Simulation summary

| Compound | Symmetry | Functional | Result |
|---|---|---|---|
| rhombohedral Cs₂K₂ZnBi₂ | R3̄m, no. 166 | N12 | cell volume (hexagonal axes, 21 atoms) 1061 Å³ |
| SrMo2O7 | Cmc21 | r²SCAN | cell volume (Z = 4) 541.6 Å³ |